{"formula": "Sc6MgHf", "sg": "P4/mmm, No. 123", "xc": "r²SCAN", "elastic constant C11 [GPa]": 80.4, "elastic constant C12 [GPa]": 45.6, "elastic constant C13 [GPa]": 46.6, "elastic constant C33 [GPa]": 76.4, "elastic constant C44 [GPa]": 49.5, "elastic constant C66 [GPa]": 48.3}
{"formula": "MoRuZn", "sg": "I4mm, No. 107", "xc": "r²SCAN", "E_form [eV atom⁻¹]": -0.03}